First-principles data

[r2SCAN+rVV10] tetragonal Cs2TaBr2Cl4 (I4/mmm, #139): E_hull = 0.0 meV atom⁻¹, cohesion energy = 3.90 eV per atom, D_calc = 4.42 g cm⁻³, formation energy per atom including spin-orbit coupling = -1.886 eV per atom
[r2SCAN+rVV10] rhombohedral Sb2AsP (R3m, #160): shear modulus μ = 30.9 GPa, Young's modulus = 75.3 GPa, Poisson's coefficient ν = 0.22, D_calc = 5.82 g cm⁻³, B = 36.5 GPa, universal anisotropic index = 3.3